Calculated properties

PBEsol + spin-orbit coupling predicts that cubic barium bismuth oxide (Ba₃BiO) (Pm3̄m) has a vF,rms of 0.50 ×10⁶ m/s, an Allen–Dynes logarithmically averaged phonon energy of 9.7 meV, an α²F(ω)/ω-weighted RMS phonon energy of 13 meV, an EPC constant λ × second moment of the phonon energy ⟨ω²⟩ of 68 meV², a phonon energy at which the cumulative electron-phonon coupling λ(ω) reaches half its total of 8.9 meV and a high-energy cut-off of the phonon spectrum of 36 meV.